Computed values

Compound; Space group; Functional; Remark; Result
GaGdMg; #189; MACE-MPA-0 (machine-learned potential); -; "cell volume 208.7 Å³; number of formula units Z 3; volume per atom 23.19 Å³"
Fe₄RuV; #216; TM; doubtful; "unit cell volume (Z = 4) 281.2 Å³; volume per atom 11.72 Å³"
Bi₃Ca₅O₂₈Ta₅Ti₃; #1; r²SCAN; -; "cell volume V (Z = 1) 563.6 Å³; volume per atom 12.81 Å³"
NaS₅Sc₄; #166; r²SCAN; -; "unit cell volume (hexagonal axes, 30 atoms) 557.1 Å³; volume per atom 18.57 Å³"
BaBiClSr; #123; PBEsol; -; "volume of the unit cell 146.4 Å³; number of atoms in the cell 4"
F₆Hg₂Rb; #83; r²SCAN; -; "conventional cell volume 173.5 Å³; number of formula units Z 1"
BaSrZr2O6; P4/mmm; WC; -; "cell volume V 144.2 Å³; number of formula units Z 1"
Ge₅Sn₃; #156; PBE; -; "volume of the unit cell 229.7 Å³; number of formula units Z 1; volume per atom 28.71 Å³"
Ba₂BiIrO₆; #148; PBE; -; cell volume (hexagonal axes, 30 atoms) 469.5 Å³
Ag₃TaTe₄; #215; r²SCAN; -; "unit cell volume (8 atoms) 268.0 Å³; volume per atom 33.50 Å³"
CsInTe₂; #15; LAK; -; "unit-cell volume 2951 Å³; number of atoms in the cell 64; volume per atom 46.11 Å³"
trirutile-type MgO₆Ta₂; -; r²SCAN+SOC; -; unit cell volume (Z = 2) 204.9 Å³
C₂₂H₁₂S₄; #2; r²SCAN+rVV10+SOC; doubtful: the cell isn't fully relaxed; "conventional cell volume 813.7 Å³; number of atoms in the cell 76; volume per atom 10.71 Å³"
Ag3Sn; Pm-3m; r²SCAN; -; "unit cell volume 75.53 Å³; number of atoms in the cell 4"
Ge₃Mn₄SiSr₂; #38; SevenNet-l3i5 (machine-learned potential); doubtful: it relaxed to a cell whose proportions differ from the given one's by over 8%; volume of the conventional unit cell (20 atoms) 379.0 Å³
Ni4Ga3Ge4; R-3m; LDA; -; "unit cell volume (hexagonal axes, Z = 3) 459.4 Å³; volume per atom 13.92 Å³"